Simulation summary

Within r²SCAN with HSE06 band edges, TiGa3 in contact with Si(110) (remark: this method failed its lab check) is found to have an electron Schottky barrier of 0.47 eV and a hole Schottky barrier of 0.65 eV. amorphous Ta2O5-HfO2 (molar ratio 80.2:19.8) was studied in r²SCAN+rVV10 (remark: a learned potential made the glass; this method failed its lab check; its conductivities tend to be low), where its AF thermal conductivity at room temperature equals 0.651 W/mK and its heat diffusivity at room temperature equals 0.296 mm²/s.